Simulation summary

With hybrid DFT (HSE06), we obtain for Cd₅ZnSe₄Te₂ in No. 8 a unit-cell volume (24 atoms) of 720.0 Å³.
With DFT (r2SCAN), we obtain for YSc₄N₅ in No. 166 a unit cell volume (hexagonal axes) of 360.6 Å³ and a number of atoms in the cell of 30.